First-principles data

crystal & space group & theory & result \\
\hline
tetragonal AlMg$_2$AgSe$_4$ & I-42m & an optimally tuned hybrid (PBE-based, with a spin-orbit correction) & offset of the lowest direct gap above the band gap, calculated with the optimally tuned hybrid 0.00 eV \\
orthorhombic CaB$_2$C$_6$ & Amm2 & an optimally tuned hybrid (PBE-based) & offset of the lowest direct gap above the band gap, calculated with the optimally tuned hybrid 0.00 eV; SR exact-exchange weight from optimal tuning 17.7 %; Wannier spread Ω of the orbital used for tuning 2.64 Å² \\
tetragonal magnesium antimonate & P4$_2$/mnm & an optimally tuned hybrid (PBE-based, with a spin-orbit correction) & offset of the lowest direct gap above the band gap, calculated with the optimally tuned hybrid 0.00 eV \\
orthorhombic RaGe$_6$N$_8$ & Imm2 & an optimally tuned hybrid (PBE-based, with a spin-orbit correction) & offset of the lowest direct gap above the band gap, calculated with the optimally tuned hybrid 0.36 eV \\
4H-PbI2 & P63mc & an optimally tuned hybrid (PBE-based, with a spin-orbit correction) & offset of the lowest direct gap above the band gap, calculated with the optimally tuned hybrid 0.00 eV \\
LiZn2AlS4 & Pmn21 & an optimally tuned hybrid (PBE-based, with a spin-orbit correction) & offset of the lowest direct gap above the band gap, calculated with the optimally tuned hybrid 0.00 eV \\
rhombohedral Cd$_2$HgO$_3$ & R-3m & an optimally tuned hybrid (PBE-based, with a spin-orbit correction) & offset of the lowest direct gap above the band gap, calculated with the optimally tuned hybrid 0.17 eV \\